Calculated properties

According to r2SCAN meta-GGA, LiCs₃F₄ (No. 217) has a volume of the unit cell of 362.2 Å³, a number of formula units Z of 2 and a volume per atom of 22.64 Å³.
According to DFT (PBEsol), ordered Ga₀.₂₅Al₁.₇₅NSb (No. 160) has a volume of the unit cell (hexagonal axes) of 812.7 Å³ and a number of atoms in the cell of 48.
At the DFT-LDA level, epsilon-Fe₃N shows a volume of the unit cell (Z = 2) of 75.30 Å³.
According to DFT (PBEsol), Co₂CaGeP (No. 107) has a volume of the unit cell of 145.2 Å³, a number of formula units Z of 2 and a volume per atom of 14.52 Å³.
At the DFT (PBEsol) level, CuLi₄NBrCl (No. 44) shows a volume of the unit cell (Z = 2) of 257.4 Å³ and a volume per atom of 16.08 Å³.
At the r2SCAN+U level, Mn2SbO2(PO4) (Pnma) shows a volume of the unit cell of 524.4 Å³, a number of atoms in the cell of 40 and a volume per atom of 13.11 Å³.
According to r2SCAN meta-GGA, NaLi2In3Rh4F24 (R-3) has a volume of the unit cell (hexagonal axes) of 1280 Å³, a number of formula units Z of 3 and a volume per atom of 12.55 Å³.
At the r2SCAN meta-GGA level, InMnCu₂ (No. 225) shows a volume of the unit cell of 235.7 Å³ and a number of atoms in the cell of 16.